{"formula": "Fe2ZrP2", "sg": "I4/mmm", "xc": "r²SCAN", "largest local moment [Bohr magnetons]": 0.23, "net magnetization [T]": 0.00, "unsigned degree of spin polarisation at EF [%]": 0.0, "energetic preference for ferromagnetism over the lowest-lying alternative ordering [meV per magnetic atom]": -0.3}
{"formula": "TlMnP3O9", "sg": "Pnma", "xc": "r²SCAN", "largest local moment [Bohr magnetons]": 4.22, "net magnetization [T]": 0.00, "energetic preference for ferromagnetism over the lowest-lying alternative ordering [meV per magnetic atom]": -1}
{"formula": "AlMnZr", "sg": "Amm2", "xc": "r²SCAN", "remark": "the magnetic order is undecided", "largest local moment [Bohr magnetons]": 3.46, "net magnetization [T]": 0.26, "unsigned degree of spin polarisation at EF [%]": 1, "energetic preference for ferromagnetism over the lowest-lying alternative ordering [meV per magnetic atom]": -11}
{"formula": "RhLaSb", "sg": "F-43m", "xc": "r²SCAN", "remark": "the magnetic order is undecided", "largest local moment [Bohr magnetons]": 0.25, "net magnetization [T]": 0.08, "unsigned degree of spin polarisation at EF [%]": 37, "energetic preference for ferromagnetism over the lowest-lying alternative ordering [meV per magnetic atom]": 3}
{"formula": "Nb3LiI8", "sg": "P3m1", "xc": "r2SCAN+D4", "largest local moment [Bohr magnetons]": 0.80, "net magnetization [T]": 0.00, "energetic preference for ferromagnetism over the lowest-lying alternative ordering [meV per magnetic atom]": -55}
{"formula": "VBr4", "sg": "Cmc2_1", "xc": "r2SCAN+U+rVV10", "remark": "the magnetic order is undecided", "largest local moment [Bohr magnetons]": 1.00, "net magnetization [T]": 0.07, "energetic preference for ferromagnetism over the lowest-lying alternative ordering [meV per magnetic atom]": 0.2}
{"formula": "Cr2Ru2C", "sg": "P-3m1", "xc": "r²SCAN", "largest local moment [Bohr magnetons]": 1.03, "net magnetization [T]": 0.00, "unsigned degree of spin polarisation at EF [%]": 0.0, "energetic preference for ferromagnetism over the lowest-lying alternative ordering [meV per magnetic atom]": -21}
{"formula": "Fe3PtN", "sg": "Pm-3m", "xc": "r²SCAN", "largest local moment [Bohr magnetons]": 2.66, "net magnetization [T]": 1.79, "unsigned degree of spin polarisation at EF [%]": 71, "energetic preference for ferromagnetism over the lowest-lying alternative ordering [meV per magnetic atom]": 94, "observed": "saturation moment per atom 1.55 μB"}